{"compound": "Al_Si at the NiSi(100)/Si(111) interface", "system": "areal density 0.65 × 10¹⁴ cm⁻²", "method": "r2SCAN", "remark": "an idealized interface; this method failed its lab check", "ΔSBH for electrons (doped − undoped) [eV]": 0.02}